Simulation summary

amorphous ZnSnO3, C on O's site, mean over sites by HSE06 (remark: this method failed its lab check; a learned potential made the glass; only 1 of 6 sites gave a value) → Anderson effective correlation energy U for the 0 charge state 0.45 eV
a-O0.6667Hf0.3333, platinum on the hafnium site, site average by HSE06 (remark: this method failed its lab check; a learned potential made the glass) → Anderson effective correlation energy U for the 0 charge state 1.95 eV, Anderson effective correlation energy U for the -1 charge state -0.57 eV, Anderson effective correlation energy U for the -2 charge state 1.89 eV, Anderson effective correlation energy U for the -3 charge state -0.55 eV
a-O0.6667Zr0.3333, bromine on the oxygen site, site average by HSE06 (remark: this method failed its lab check; a learned potential made the glass; only 3 of 6 sites gave a value) → Anderson effective correlation energy U for the 0 charge state -0.20 eV
a-O0.6364Zr0.1818Al0.1818, rhodium on the aluminum site, site average by HSE06 (remark: this method failed its lab check; a learned potential made the glass) → Anderson effective correlation energy U for the 0 charge state 1.21 eV, Anderson effective correlation energy U for the -1 charge state 0.93 eV
a-O0.5714In0.1429Ga0.1429Zn0.1429, ruthenium on the indium site, site average by HSE06 (remark: this method failed its lab check; a learned potential made the glass) → Anderson effective correlation energy U for the +2 charge state 1.10 eV, Anderson effective correlation energy U for the +1 charge state 1.01 eV, Anderson effective correlation energy U for the 0 charge state 1.34 eV
amorphous HfAl2O5, O vacancy, mean over sites by HSE06 (remark: this method failed its lab check; a learned potential made the glass) → Anderson effective correlation energy U for the +1 charge state -0.19 eV, Anderson effective correlation energy U for the 0 charge state 1.07 eV
amorphous Ta2O5, interstitial Br, mean over sites by HSE06 (remark: this method failed its lab check; a learned potential made the glass) → Anderson effective correlation energy U for the 0 charge state -0.82 eV